According to GAM, CsRbHOCl (P1) (+1.5% biaxial strain in the (001) plane) has an energy relative to the unstrained cell of 0.855 meV/atom and a mean in-plane stress, positive in tension of 0.512 GPa.
According to r2SCAN, CaKI2Br (P1) (ε_biax = +2% in the (001) plane) has an energy relative to the unstrained cell of 2.512 meV/atom and a mean in-plane stress, positive in tension of 0.478 GPa.
At the rigid-ion Morse (force field) level, Zn7MgO8 (Cm) (ε_biax = +1.6% in the (100) plane) shows an energy relative to the unstrained cell of 3.441 meV/atom and a mean in-plane stress, positive in tension of 2.938 GPa.
At the LDA level, zinc-blende BeSe (F-43m) (+1.6% biaxial strain in the (110) plane) shows an energy relative to the unstrained cell of 4.611 meV/atom and a mean in-plane stress, positive in tension of 2.901 GPa.